DFT (r2SCAN) run on Ni₃Sn₂As₂ (R-3m) finished: CIELAB lightness = 80, a* = -1, b* value = 5, CIELAB chroma = 5
r²SCAN+rVV10 run on Sr₃TlBi₂ (Immm) finished: CIELAB lightness = 75, a* = 2, b* value = -1, CIELAB chroma = 2
DFT (r2SCAN) run on Ti₆Ir₅Cu (Cmmm) finished: CIELAB lightness = 76, a* = 2, b* value = 1, CIELAB chroma = 2
DFT (r2SCAN) run on Heusler Pd₂HfSn finished: CIELAB lightness = 75, a* = 1, b* value = 12, CIELAB chroma = 12
DFT (r2SCAN) run on Ni₃Te₄Se₂ (C2/m) finished: CIELAB lightness = 83, a* = 0.00, b* value = 6, CIELAB chroma = 6
DFT (r2SCAN) run on Sr₈In (I4/mmm) finished: CIELAB lightness = 82, a* = 0.00, b* value = 8, CIELAB chroma = 8
DFT (r2SCAN) run on Ba2BiMgO6 (Fm-3m) finished: CIELAB lightness = 36, a* = -5, b* value = -7, CIELAB chroma = 9
DFT (r2SCAN) run on Mg3Cu4Al7 (C2/m) finished: CIELAB lightness = 88, a* = 1, b* value = -2, CIELAB chroma = 3
DFT (r2SCAN) run on silver subfluoride (Ag2F) (P-3m1) finished: CIELAB lightness = 62, a* = 42, b* value = 20, CIELAB chroma = 47
DFT (r2SCAN) run on PdPt₇Bi₂As₂ (I4/mmm) finished: CIELAB lightness = 83, a* = 0.00, b* value = 4, CIELAB chroma = 4
DFT (r2SCAN) run on LaZnGeF (P4/nmm) finished: CIELAB lightness = 75, a* = -2, b* value = 0.00, CIELAB chroma = 2
DFT (r2SCAN) run on SrCaPd₂Zn (Imm2) finished: CIELAB lightness = 76, a* = -4, b* value = 6, CIELAB chroma = 7
DFT (r2SCAN) run on CaLaY₂In₄ (R-3m) finished: CIELAB lightness = 83, a* = -2, b* value = 0.00, CIELAB chroma = 2
r²SCAN+rVV10 run on La₈P₃Te₄Se (R-3m) finished: CIELAB lightness = 53, a* = -8, b* value = -7, CIELAB chroma = 11
DFT (r2SCAN) run on LaCuP₂ (P4/nmm) finished: CIELAB lightness = 67, a* = 2, b* value = -4, CIELAB chroma = 4
DFT (r2SCAN) run on SrY₂Mg₃ (P4/mmm) finished: CIELAB lightness = 77, a* = 0.00, b* value = 1, CIELAB chroma = 1